| Compound | Space group | Case | Theory | Remark | Result |
|---|---|---|---|---|---|
| monoclinic WMoSSe3 | P2_1/m, No. 11 | 2D form, 1-layer | TM | doubtful | surface EA 3.86 eV |
| monoclinic BaCuSi2P3(010) surface | P2_1/m, No. 11 | terminated by BaCuP over SiP, from the bulk band edges | r²SCAN | - | surface EA 2.94 eV |
| rhombohedral B2PSb(11-20) surface | R3m, No. 160 | slab thickness = 6.9 Å | HSE | - | surface EA 4.48 eV |
| rhombohedral BaNi3V2O8(OH)2(01-15) surface | R-3m, No. 166 | terminated by half a layer of Ni over 2 O and OH, from the bulk band edges | r2SCAN+U | - | surface EA 3.19 eV |
| rhombohedral InGa3AsSb3(11-20) surface | R3m, No. 160 | slab thickness = 4.3 Å | LDA | - | surface EA 3.87 eV |
| tetragonal ZnBeGe2N4(110) surface | I-4, No. 82 | terminated by ZnGeN2 over N, from the bulk band edges | HSE | - | surface EA 2.61 eV |
| schafarzikite-type NiSb2O4(100) surface | - | terminated by SbO2 (out of Sb2O2) over Sb (out of Sb2O2) and O, from the bulk band edges | HSE | - | surface EA 4.20 eV |
| Mo2Te2SeS | - | 2D form | sX-LDA | doubtful | EA 4.07 eV |
| rhombohedral PbSnPo2(11-20) surface | R-3m, No. 166 | slab thickness = 9.2 Å | optB86b-vdW | - | surface EA 4.18 eV |
| hexagonal cuprous chromite(11-20) surface | P6_3/mmc, No. 194 | terminated by CuCrO2 over CuCrO2, from the bulk band edges | r2SCAN+U | - | surface EA 2.48 eV |
| CsSb(PO4)2 | P-3 | (0001) surface, ending in half a plane of Cs over O, from the bulk band edges | r²SCAN | - | surface EA 1.68 eV |
| cubic magnesium orthogermanate(100) surface | Fd-3m, No. 227 | terminated by half a layer of Mg2O4 over Ge, from the bulk band edges | HSE | - | surface EA 4.80 eV |
| monoclinic strontium orthogermanate(001) surface | P2_1/c, No. 14 | terminated by SrO over O, from the bulk band edges | HSE | - | surface EA -0.07 eV |
| Sr4Bi2O | I4/mmm | (001) surface, ending in Sr over Bi, from the bulk band edges | r2SCAN+rVV10 | - | surface EA 2.58 eV |
| ScWN3 | P21/m | (001) surface, ending in N over W, from the bulk band edges | HSE | - | surface EA 4.12 eV |
| hexagonal yttrium indium oxide(21-30) surface | P6_3cm, No. 185 | terminated by In0.5O (out of YInO3) over half a layer of O, YIn0.5O (out of YInO), half a layer of O and YInO3, from the bulk band edges | HSE | - | surface EA 2.94 eV |
| orthorhombic thallium lead iodide(010) surface | Cmcm, No. 63 | terminated by half a layer of Tl over 2 I, from the bulk band edges | r2SCAN+rVV10 | - | surface EA 3.17 eV |
| tetragonal CsAuI3 perovskite(001) surface | - | terminated by half a layer of Cs over I, from the bulk band edges | r2SCAN+rVV10 | - | surface EA 4.27 eV |
| BeCd2ZnS4 | R3m | (11-20) surface, 7.7 Å film | r²SCAN | - | surface EA 3.79 eV |
| orthorhombic MnSc2TeO8(010) surface | Cmmm, No. 65 | terminated by 2 O over MnSc2TeO4, from the bulk band edges | HSE | - | surface EA 6.24 eV |
| ZnAl2S4 | I-4 | (001) surface, ending in half a plane of Al over 2 S, from the bulk band edges | r²SCAN | - | surface EA 4.53 eV |
| rhombohedral MgSnSi2O6 | R3, No. 146 | 2D form, number of layers: 3 | HSE06+D3 | doubtful | surface EA 0.72 eV |
| rhombohedral Ga3Al2P2Sb3(11-20) surface | R3m, No. 160 | slab thickness = 4.1 Å | GGA-PBEsol | - | surface EA 3.76 eV |
| La2Se3 | P21/m | (110) surface, 11.3 Å film | HSE | - | surface EA 4.03 eV |
| α-lanthanum disulfide(100) surface | P2_1/c, No. 14 | terminated by S over La, from the bulk band edges | r²SCAN | - | surface EA 4.70 eV |
| rhombohedral Ba3Sc4O9(01-12) surface | R-3m, No. 166 | terminated by O over Ba, from the bulk band edges | HSE | - | surface EA 0.13 eV |
| trigonal Ba3TeS2(10-10) surface | P-3m1, No. 164 | terminated by half a layer of BaTe over BaS, from the bulk band edges | r2SCAN+rVV10 | - | surface EA 2.64 eV |
| β-zinc diphosphide(110) surface | P2_1/c, No. 14 | terminated by 2 Zn over ZnP, from the bulk band edges | r²SCAN | - | surface EA 3.60 eV |
| monoclinic TiVO4(001) surface | C2/m, No. 12 | terminated by O over O and Ti, from the bulk band edges | HSE | - | surface EA 4.27 eV |
| C12H10O2PbS2 | P21/c | (102) surface, ending in half a plane of H over half a plane of H, half a plane of HC, half a plane of C, half a plane of CS, half a plane of C, half a plane of C, half a plane of O, half a plane of PbH2C2, half a plane of O, half a plane of C, half a plane of C, half a plane of CS, half a plane of C, half a plane of HC, half a plane of H, half a plane of H and H, from the bulk band edges | HSE | - | surface EA 3.41 eV |
| triclinic SnVO(PO4) | P-1, No. 2 | (100)-oriented surface, terminated by O over Sn, from the bulk band edges | HSE | - | surface EA 2.93 eV |
| monoclinic C2H4LiO5P(001) surface | P2_1/c, No. 14 | terminated by H over H (out of HO), O (out of HO), H, C, half a layer of O, P, half a layer of O, C, H (out of HO), O (out of HO), LiO and H, from the bulk band edges | r2SCAN+rVV10 | - | surface EA 1.37 eV |